DFT results

TM gives famatinite-type Cu3AsSe4 a conventional cell volume of 336.3 Å³ and a number of formula units Z of 2.
HSE gives Mg2MoPt3 (P4/mmm) a conventional cell volume (Z = 1) of 91.68 Å³.
MS-PBEl predicts that α-Ta2C (P-3m1) has a conventional cell volume (Z = 1) of 41.21 Å³.
r²SCAN predicts that PtMn3 (P-4m2, tetragonal) has a conventional cell volume of 58.72 Å³, a number of atoms in the cell of 4 and a volume per atom of 14.68 Å³.